Simulation summary

Mg4ZnO5 (space group C2/m) by r2SCAN → percent a-axis strain at 1% volumetric strain 0.33, axial strain εb (%) at a volume strain of 1% 0.34, percentage lattice strain Δc/c at 1% volume dilatation 0.33
trigonal Mg2Ga2Se2S3 (space group P-3m1, trigonal) by r2SCAN+rVV10 → percent a-axis strain at 1% volumetric strain 0.21, percentage lattice strain Δc/c at 1% volume dilatation 0.58
hexagonal Nb3Se4 (space group P63/m, hexagonal) by r2SCAN → percent a-axis strain at 1% volumetric strain 0.46, percentage lattice strain Δc/c at 1% volume dilatation 0.07
AuCd-type MoIr by r2SCAN → percent a-axis strain at 1% volumetric strain 0.30, axial strain εb (%) at a volume strain of 1% 0.34, percentage lattice strain Δc/c at 1% volume dilatation 0.36
tetragonal SrO2 (space group I4/mmm, tetragonal) by r2SCAN → percent a-axis strain at 1% volumetric strain 0.26, percentage lattice strain Δc/c at 1% volume dilatation 0.48
Nd3MnGaS7 (space group P63) by r2SCAN → percent a-axis strain at 1% volumetric strain 0.25, percentage lattice strain Δc/c at 1% volume dilatation 0.50
hexagonal CaZnOS (space group P63mc, hexagonal) by r2SCAN → percent a-axis strain at 1% volumetric strain 0.28, percentage lattice strain Δc/c at 1% volume dilatation 0.43
tetragonal Ba5Sb3F (space group I4/mcm, tetragonal) by r2SCAN+rVV10 → percent a-axis strain at 1% volumetric strain 0.31, percentage lattice strain Δc/c at 1% volume dilatation 0.37
orthorhombic VWO4 (space group Cmmm, orthorhombic) by r2SCAN+U → percent a-axis strain at 1% volumetric strain 0.37, axial strain εb (%) at a volume strain of 1% 0.42, percentage lattice strain Δc/c at 1% volume dilatation 0.22
tetragonal ScB4 (space group P4/mbm, tetragonal) by r2SCAN → percent a-axis strain at 1% volumetric strain 0.31, percentage lattice strain Δc/c at 1% volume dilatation 0.38
monoclinic Zn2Si2SbAs3 (space group C2, monoclinic) by r2SCAN → percent a-axis strain at 1% volumetric strain 0.33, axial strain εb (%) at a volume strain of 1% 0.33, percentage lattice strain Δc/c at 1% volume dilatation 0.34
tetragonal Mg2HgZn2Se5 (space group I-4m2, tetragonal) by r2SCAN+rVV10 → percent a-axis strain at 1% volumetric strain 0.35, percentage lattice strain Δc/c at 1% volume dilatation 0.30